| compound | symmetry | functional | result |
|---|---|---|---|
| orthorhombic Mg5TiO4(BO3)2 | Pmc21 | DFT-r2SCAN | electrons per atom (filled shells, Ti 3d) 1.9; band centre from the valence band top (filled shells, Ti 3d) -5.20 eV; electrons per atom (filled shells, B 2p) 1.0; band centre from the valence band top (filled shells, B 2p) -5.60 eV; electrons per atom (filled shells, O 2p) 5.2; band centre from the valence band top (filled shells, O 2p) -3.51 eV |
| cubic CoNi7 | Fm-3m | DFT-r2SCAN | electrons per atom (filled shells, Co 3d) 7.7; band centre from the Fermi level (filled shells, Co 3d) -2.81 eV; electrons per atom (filled shells, Ni 3d) 8.8; band centre from the Fermi level (filled shells, Ni 3d) -2.45 eV |